Task: estimate the PBEsol result for GaTaO4 (No. 109).
Answer: long-wavelength refractive index (mean over directions) 2.278 and birefringence (extraordinary less ordinary index) 0.075